| compound | space group | functional | result |
|---|---|---|---|
| HfAu2Ga | Fm-3m | DFT (LDA) | unit cell volume (Z = 4) 271.3 Å³ |
| GdTbP2O8 | I-4m2 | PBE+U | cell volume 301.7 Å³; number of formula units Z 2; volume per atom 12.57 Å³ |
| NaLaHfZrO6 | I-4 | DFT-PBE | unit cell volume (20 atoms) 272.7 Å³ |
| HfGeO4 | Cmmm | DFT-PBE | cell volume V 135.2 Å³; number of formula units Z 2 |